DFT (r2SCAN) gives GdNiZn(0001) [P-62m, #189] (Ni2Zn3-terminated, with Gd3Ni beneath and, on the other side, Gd3Ni-terminated, with Ni2Zn3 beneath) a mean surface excess energy per unit area of 1.39 J m-2 and an azimuthally averaged mean surface stress (tensile > 0) of 0.9 N/m.
DFT (r2SCAN) predicts that the (110) surface of GdY15O24 [C2] (ending in Y3O6 over Y and, on the other side, ending in YO2 over O) has a mean surface excess energy per unit area of 1.34 J m-2, an energy of occupied surface states above the valence band maximum of 0.38 eV, an energy of the lowest unoccupied surface state below the CBM of 0.71 eV and an azimuthally averaged mean surface stress (tensile > 0) of 0.3 N/m.